According to r2SCAN with HSE06 band edges, interstitial Sn in SrSnS3 (Pnma) (remark: further charges may be stable) has a no-phonon line energy for electron trapping by the defect in charge state +3 of 1.20 eV, a lattice relaxation energy for electron capture by the +3 charge state of 0.42 eV, a luminescence band maximum for radiative capture of an electron by the defect with charge +3 of 0.79 eV and a FWHM at room temperature of the luminescence from electron capture by a centre of charge +3 of 0.37 eV.